First-principles data

Calculations on monoclinic RuSiO$_{5}$ in C2/c with r2SCAN+rVV10 yield a ρ of 4.06 g/cm³, an E$_{hull}$ (compound itself excluded from the hull) of 238 meV per atom, an E$_{coh}$ of 5.29 eV/atom and an electronic DOS g(E$_{F}$) of 0.35 per eV per atom.